Calculated properties

calcium iron arsenide (CaFe4As12) (Im-3) / PBEsol, harmonic / lowest optical phonon at Γ (negative if imaginary) by PBEsol 97 cm⁻¹ / highest phonon at Γ without the LO shift by PBEsol 310 cm⁻¹ / lowest phonon among the waves that double the cell (negative if imaginary) by PBEsol 76 cm⁻¹ / most imaginary phonon (negative, or 0 if there is none) by PBEsol 0 cm⁻¹ / top of the phonon spectrum by PBEsol 310 cm⁻¹ / mean phonon frequency by PBEsol 191 cm⁻¹